Calculated properties

With r²SCAN with HSE06 band edges, we obtain for the Co$_{Zn}$ defect in AgZnVO$_4$ (space group I-4, #82) (chemical potentials set by the host's decomposition products) (remark: further charges may be stable) an energy of formation for net charge +1 with the electron chemical potential at the VBM of -0.34 eV, an energy of formation for net charge 0 with the electron chemical potential at the VBM of 0.92 eV and an energy of formation for net charge -1 with the electron chemical potential at the VBM of 4.87 eV. With r2SCAN, we obtain for Ta$_2$V$_3$B$_6$ (space group Cmmm, #65) an Im ε$_{inter}$ at ħω = 3 eV of 15 and an Im ε$_{inter}$ at ħω = 5 eV of 11. With r2SCAN, we obtain for Y$_2$RhAuGa$_4$ (space group Amm2, #38) a mean Y Bader volume of 15.3 Å³, a mean Rh Bader volume of 22.2 Å³, a mean Au Bader volume of 24.6 Å³ and a mean Ga Bader volume of 17.7 Å³. With r2SCAN, we obtain for KPbBrF$_2$ (space group Cmcm, #63) an electron effective mass of 1.00 mₑ. Calculations on SiO$_2$(amorphous)/HfO$_2$(largely crystalline) with a layer of 50% Ta–50% Tl mixed oxide with r2SCAN (remark: a learned potential made the glass) yield a V$_t$ shift of -0.627 V, a thickness added by the inserted layer of 2.974 angstrom and an energy per cation relative to the crystalline oxide of -0.456 eV. With PBEsol, we obtain for VCrFe (space group P4/nmm, #129) a volume per atom of 11.5 Å^3/atom. With HSE06, we obtain for the (010) Sc$_7$V$_9$O$_{24}$ surface (space group P1, #1) (top layer Sc, then V$_2$O$_5$, from the bulk band edges) a surface ionization energy of 4.51 eV. Calculations on CdPu$_2$O$_8$ (space group C2/m, #12) with r2SCAN yield a magnetic moment per atom of 0.00 μB/atom.